DFT results

rhombohedral SrNi2V2O8 in R-3, no. 148; r2SCAN+U; unit cell volume (hexagonal axes): 465.3 Å³; number of formula units Z: 3
cubic HfPdNiGa in F-43m, no. 216; DFT (PBEsol); unit cell volume (Z = 4): 236.3 Å³; volume per atom: 14.77 Å³
monoclinic Zn3OsW4O16 in P2/c, no. 13; r2SCAN+U; unit cell volume: 526.6 Å³; number of formula units Z: 2
CdGeO3 ilmenite; r2SCAN meta-GGA; unit cell volume (hexagonal axes, 30 atoms): 339.6 Å³
triclinic CaLa3Ni2Si2 in P1, no. 1; DFT (PBEsol); unit cell volume (16 atoms): 365.7 Å³; volume per atom: 22.86 Å³
cubic SrCaHfZrO6 in F-43m, no. 216; MACE-MPA-0 (machine-learned potential); unit cell volume (40 atoms): 571.7 Å³
LiF in Fm-3m; DFT (PBEsol); unit cell volume: 64.67 Å³; number of formula units Z: 4
TlPdInCl6 in P312; r2SCAN+rVV10; unit cell volume: 255.4 Å³; number of atoms in the cell: 9